Simulation summary

Q: What does Boltzmann equation in r2SCAN give for Zr4O5N2 (space group Fmm2) (temperature: 300)?
A: The directionally averaged lattice contribution to the thermal conductivity at room temperature (DFT, r2SCAN) is 4.3 W m-1 K-1, the 300 K lattice thermal conductivity (LTC) in the lowest-κ direction from r2SCAN Boltzmann transport calculations is 4.03 W m-1 K-1, the lattice thermal conductivity anisotropy ratio κ$_{max}$/κ$_{min}$ at room temperature (BTE, r2SCAN) is 1.11, the mean relative phonon linewidth at room temperature (r2SCAN) is 2.7 % and the proportion of κ$_L$ due to wave-like phonon tunnelling at room temperature (Boltzmann equation, r2SCAN) is 21.19 %.